r2SCAN predicts that URuGe (space group Pnma) has a calculated density of 12.14 g/cm³, an E_hull (compound itself excluded from the hull) of 16 meV atom⁻¹, a cohesion energy of 5.75 eV per atom and a DOS(EF) of 0.85 per eV per atom.

r2SCAN predicts that Mg6Ti8Nb4N17 (space group I41/a) (no spin) has a calculated density of 5.30 g/cm³, a cohesion energy of 5.92 eV per atom and a DOS(EF) of 0.347 per eV per atom.

r2SCAN gives Ta3Mn2Fe2As (space group P4mm) a calculated density of 12.77 g/cm³, a cohesion energy of 5.30 eV per atom and a DOS(EF) of 0.433 per eV per atom.

r2SCAN+rVV10 predicts that CdI2 (space group R-3m) has a calculated density of 5.65 g/cm³, an E_hull (compound itself excluded from the hull) of -80 meV atom⁻¹ and a cohesion energy of 2.12 eV per atom. Experimentally, CdI2 (hexagonal) has a density of 5.64 g/cm³ (298 K). Experimentally, CdI2 (phase not stated) has a cohesive energy of 1.82 eV per atom (heats of formation).

r2SCAN+rVV10 gives Li2CaBi2 (space group I4/mmm) a calculated density of 6.10 g/cm³, a cohesion energy of 2.75 eV per atom and a DOS(EF) of 0.286 per eV per atom.

r2SCAN+U predicts that CuVF7 (space group P2_1/m) has a calculated density of 3.25 g/cm³ and an E_hull (compound itself excluded from the hull) of 45 meV atom⁻¹.

r2SCAN gives K2Au15Pb2 (space group R-3m) a calculated density of 14.35 g/cm³, an E_hull (compound itself excluded from the hull) of 44 meV atom⁻¹, a cohesion energy of 3.22 eV per atom and a DOS(EF) of 0.32 per eV per atom.

r2SCAN+D4 gives Ga3Si2HSe3 (space group P-3m1) a calculated density of 4.16 g/cm³.

r2SCAN gives Mg2TiH6 (space group Immm) a calculated density of 2.33 g/cm³, an E_hull (compound itself excluded from the hull) of 38 meV atom⁻¹, a cohesion energy of 2.78 eV per atom and a DOS(EF) of 0.01 per eV per atom.

r2SCAN gives Ti3Be5 (space group P4/mmm) a calculated density of 3.40 g/cm³, an E_hull (compound itself excluded from the hull) of 136 meV atom⁻¹, a cohesion energy of 4.23 eV per atom and a DOS(EF) of 0.31 per eV per atom.

r2SCAN+U gives Co2B2O5 (space group P-1) a calculated density of 4.16 g/cm³ and an E_hull (compound itself excluded from the hull) of 24 meV atom⁻¹.

r2SCAN+rVV10 gives K2TiV2O8 (space group P-3m1) a calculated density of 2.65 g/cm³, an E_hull (compound itself excluded from the hull) of 61 meV atom⁻¹ and a cohesion energy of 5.73 eV per atom.